{"compound": "intermetallic Y6Ni2Pt", "space_group": "Immm", "method": "DFT (r2SCAN)", "unit cell volume [Å³]": 862.6, "number of formula units Z": 4}
{"compound": "silver mercury indium selenide AgHg2InSe4", "space_group": "I-42m", "method": "DFT (r2SCAN)", "unit cell volume (Z = 2) [Å³]": 460.9}
{"compound": "bismuth gallium nitride BiGa2N3", "space_group": "P3m1", "method": "DFT (r2SCAN)", "unit cell volume (Z = 2) [Å³]": 167.5}
{"compound": "MgInBr2Cl", "space_group": "P4/mmm", "method": "GAM", "unit cell volume [Å³]": 149.8, "number of formula units Z": 1}
{"compound": "MgSiO3", "space_group": "C2/m", "method": "DFT-PBEsol", "unit cell volume [Å³]": 183.2, "number of formula units Z": 4}
{"compound": "intermetallic Sr6Ag3AlSn2", "space_group": "C2", "method": "SevenNet-0 (machine-learned potential)", "unit cell volume (Z = 2) [Å³]": 825.9}
{"compound": "intermetallic Fe5CoPd3Pt", "space_group": "Pmm2", "method": "DFT-PBEsol", "unit cell volume [Å³]": 128.2, "number of formula units Z": 1}
{"compound": "intermetallic WTi2", "space_group": "I4/mmm", "method": "PET-OMAD-S (machine-learned potential)", "unit cell volume (Z = 2) [Å³]": 96.27, "volume per atom [Å³]": 16.05}